According to r2SCAN+U, monoclinic FeSr$_2$SbO$_6$ [P2$_1$/c] has a conduction-band effective mass at 7° from the normal to the (001) plane of 2.0 m_0, a m$_e$*[010] of 2.9 m_0 and an electron effective mass at 7° from the a axis of 3.0 m_0.
At the r2SCAN+rVV10 shifted to the HSE06 gap level, orthorhombic ordered AgTe$_{0.5}$S$_{1.5}$ [Cmc2$_1$] shows a long-wavelength index of refraction of 2.64, an ion-clamped dielectric constant of 6.97, a 589 nm refractive index of 2.95, a long-wavelength Δn of 0.246, an optical anisotropy Δn (589 nm) of 0.364 and a direct optical absorption onset E$_{onset}$ at 1 μm⁻¹ of 2.65 eV.
According to r2SCAN+rVV10, triclinic In-Sn-Bi compound In$_7$SnBi$_2$ [P$\bar{1}$] has a worst-axis resistivity scaling figure of merit ρ$_0$ × λ of 14.9 ×10⁻¹⁶ Ω m².
At the r2SCAN meta-GGA level, tetragonal Th-Fe-Al compound ThFe$_4$Al$_8$ [I4/mmm] shows a net magnetic moment μ of 0.0 μB/atom.
According to r2SCAN+rVV10, rhombohedral Ce$_6$PaS$_{12}$ (cerium protactinium sulfide) [R$\bar{3}$] has a minimum protactinium–sulfur bond distance d$_{min}$ of 2.63 Å and a minimum cerium–sulfur bond distance d$_{min}$ of 2.77 Å.
According to r2SCAN meta-GGA, wurtz-kesterite FeAg$_2$SiS$_4$ has a bulk modulus K of 66 GPa.
At the r2SCAN+rVV10 shifted to the HSE06 gap level, Nd[B(OH)4](SO4)·2H2O [P21/m] (remark: 4f levels left out) shows a direct optical absorption onset E$_{onset}$ at 1 μm⁻¹ of 8.14 eV, a calculated onset–gap separation (E$_{onset}$ − E$_{gap}$) of 0.70 eV, a direct optical absorption onset E$_{onset}$ at 10 μm⁻¹ of 8.68 eV, an α$_{dir}$(589 nm) of 0.00 per μm and an ideal PCE at 0.5 μm absorber thickness (direct transitions only) of 0.0 %.
According to DFT (PBEsol), cubic Pt-Tl compound Pt$_3$Tl$_7$ [Im$\bar{3}$m] has a ΔE$_f$ of -0.1 eV/atom.
According to r2SCAN+rVV10, monoclinic TlCuBr$_5$ (thallium copper bromide) [C2/c] has an energy offset ΔE to the next same-spin valence band of 0.11 eV.
At the HSE06 hybrid DFT level, kagome Sn$_2$Fe$_3$ shows a cell parameter a of 5.400 Å and a cell parameter along the c axis of 20.631 Å. Measurements on Sn2Fe3 (R-3m) find a = 5.344, c = 19.845 Å (rhombohedral).
At the r2SCAN+rVV10 level, rhombohedral Y$_2$SiAt$_2$ [R$\bar{3}$m] shows a convex hull distance ΔE$_{hull}$ of 0.0 meV per atom, a theoretical density of 6.17 g/cm³, a formation energy E$_f$ calculated with spin–orbit coupling (SOC) of -1.106 eV/atom and a N(E$_F$) with SOC of 0.06 per eV per atom.
According to r2SCAN meta-GGA, a (100) slab of monoclinic RhSiTe [P2$_1$/c] (outermost layer Te, subsurface Rh, from the bulk band edges) has a CBM depth below vacuum of 4.5 eV.
At the MACE-MPA-0 (machine-learned potential) level, hexagonal Sr-Pt-Pb compound SrPtPb [P6$_3$/mmc] shows a wavenumber of the lowest-lying optical phonon at the Brillouin zone centre (negative if imaginary) of 28.86 cm⁻¹.
At the DSH level, monoclinic C$_6$H$_8$N$_2$ [P2$_1$/c] shows a calculated lowest direct bandgap of 6.308 eV.
According to r2SCAN+SOC, CuInSSe [I212121] has a V/N of 23 Å^3/atom.
At the r2SCAN meta-GGA level, neutral Mg on the Ge site (site 1 of 3) in tetragonal Sr$_2$MgPd$_3$Ge$_4$ (strontium magnesium palladium germanide) [P$\bar{4}$m2] (supercell size: 30 atoms) shows a DOS within ~0.4 eV of E$_F$ of 0.447 states/eV per atom.